Calculations on Au4Zn2AlSn [#166] with r2SCAN meta-GGA yield a hyperbolic spectral bandwidth Δ(ħω) of 0.00 eV and a mean interband ε″ (800–2500 nm) of 51.
Calculations on LiCaSb [#62] with HSE06 hybrid DFT yield a clamped-ion dielectric permittivity ε(∞) of 8.92, an index of refraction of 2.99, a n_max − n_min of 0.044, a normal-incidence reflectance below the band gap of 0.248 and a high-frequency polarizability α∞ of 12.8 Å³ per formula unit.